Simulation summary

Q: What does r2SCAN+SOC give for holes in PbBAsO5 (P31)?
A: The peak relaxation-time-normalized power factor at 300 K is 10 ×10¹⁰ W/(m K² s), the peak relaxation-time-normalized power factor at 600 K is 15 ×10¹⁰ W/(m K² s) and the peak relaxation-time-normalized power factor at 900 K is 19 ×10¹⁰ W/(m K² s).

Task: estimate the r2SCAN+rVV10 result for SSe2Zr (P21/m) (at T = 600 K).
Answer: frequency ω at which the normalized cumulative κL of 100 nm grains reaches 50% 58 cm^-1 and frequency ω at which the normalized cumulative κL of 100 nm grains reaches 90% 134 cm^-1

Task: estimate the hybrid DFT (HSE06) result for intermetallic Sc6Ru3Ir2 (Immm).
Answer: average volume per atom 18 Å³ per atom

Task: estimate the MACE-MPA-0 (machine-learned potential) result for B2Nb4SSn (P-6m2).
Answer: lowest optical-branch frequency at the BZ center (negative for an imaginary mode) 72.05 cm^-1

Task: estimate the r2SCAN with the coupling to phonons result for Hf4TeS (P63/mmc).
Answer: γ (r2SCAN) 4.64 mJ/(mol K²)

Q: What does r2SCAN+U give for Ba2CuMgV2F14 (C2/c)?
A: The density-of-states mass of conduction electrons is 24 mₑ, the Nc at 300 K is 2.9e+21 per cm³, the ΔE to next CB (same spin) is 0.00 eV, the exchange splitting between the conduction band minima of the two spin channels is 2.05 eV, the hole DOS effective mass is 17 mₑ and the effective density of states in the valence band at 300 K is 1.8e+21 per cm³.

Q: What does DFT (r2SCAN) give for intermetallic FePd12Ag3 (P4/mmm)?
A: The magnetisation μ0M is 0.30 T and the spin polarization ratio at the Fermi level is -41 %.

Q: What does r2SCAN+U+rVV10 give for the manganese iron indium oxide MnFe6In5O18 (Pnnm)?
A: The average volume per atom is 12 Å³ per atom.

Q: What does r2SCAN+SOC give for CaCuS2ScSe (Cmcm) (remark: The undoped crystal's own electrons and holes change the coefficient by 10 μV/K or more up to 10¹⁸ per cm³ at 900 K, and the second set's often at heavier doping and lower temperature too. Those values hang on the gap, and on giving electrons and holes the same relaxation time. r2SCAN usually makes a gap too narrow. HSE06 gives these bands a gap of 1.64 eV)?
A: The relaxation-time-normalized electrical conductivity of the undoped crystal at 600 K is 0.00042 ×10¹⁸ per Ω m s and the relaxation-time-normalized electrical conductivity of the undoped crystal at 900 K is 0.020 ×10¹⁸ per Ω m s.

Task: estimate the DFT (r2SCAN) result for YBO3 (yttrium orthoborate) (Cmcm).
Answer: static k value 12

Task: estimate the DFT (r2SCAN) result for Cu2GeSe3 (copper germanium selenide) (P31m).
Answer: R at λ = 450 nm 30 %, R at λ = 550 nm 32 %, R at λ = 633 nm 27 % and R at λ = 650 nm 29 %

Task: estimate the r2SCAN+U+rVV10 result for the yttrium molybdenum oxide YMoO3 (Pnma).
Answer: bulk modulus B0 190 GPa

Task: estimate the DFT (r2SCAN) result for intermetallic Mn2Pd5Pt5 (C2/m).
Answer: maximum spin moment within an atomic sphere 4.09 Bohr magnetons

Task: estimate the DFT (r2SCAN) result for the calcium silver aluminum silicide CaAg4Al8Si (P4mm) (remark: metallic, and in good metals electrons carry most of the heat).
Answer: Pugh's ductility index (B/G) 2.42, longitudinal acoustic velocity 5.46 km s⁻¹, transverse sound velocity 2.82 km s⁻¹, average sound velocity 3.16 km s⁻¹, ΘD 353 K and κL,min 0.87 W/m·K

Task: estimate the r2SCAN+U result for the titanium vanadium oxide Ti3V2O9 (C2/c).
Answer: maximum local magnetic moment 1.42 Bohr magnetons, magnetisation μ0M 0.00 T and energy gain of the FM state over the most stable alternative spin configuration -6 meV per magnetic atom

Task: estimate the r2SCAN+rVV10 result for the (102) surface plane of magnesium mercury cadmium selenide MgHgCd2Se4 (I-42m).
Answer: surface IP 6.0 eV

Task: estimate the DFT (r2SCAN) result for Ga2In2S3Te (Pm).
Answer: average volume per atom 25 Å³ per atom

Task: estimate the Meep, on r2SCAN result for intermetallic W4NiOs5 (Amm2).
Answer: extinction ratio of the wire-grid polariser at a wavelength of 365 nm 43.2 dB and WGP transmission T (λ = 365 nm) 63 %

Task: estimate the r2SCAN+rVV10 result for the bismuth scandium sulfide BiScS2 (P2/c).
Answer: ε′(633 nm) 11 and imaginary dielectric function ε2(633 nm) 7.0

Q: What does r2SCAN+D3 give for A-type lanthanum sesquioxide?
A: The shear modulus of a randomly oriented polycrystal is 45.0 GPa, the orientation-averaged Young's modulus is 120 GPa, the effective isotropic Poisson ratio is 0.339, the C11 is 218 GPa, the C12 is 130 GPa and the C13 is 87.8 GPa.

Task: estimate the DFT (r2SCAN) result for intermetallic VNi (P4/mmm) (+0.5% axial strain in the [001] direction).
Answer: average volume per atom 12 Å³ per atom

Q: What does r2SCAN+rVV10 give for C3H10CdCl3N (Pnma)?
A: The energy separation between the two highest valence bands is 0.00 eV.

Q: What does DFT (r2SCAN) give for intermetallic La5In2Ga (Pbam)?
A: The bulk modulus B0 is 43 GPa.

Task: estimate the DFT (r2SCAN) result for the barium platinum oxide Ba2Pt3O8 (C2/m).
Answer: highest infrared-active longitudinal optical mode frequency 639 cm^-1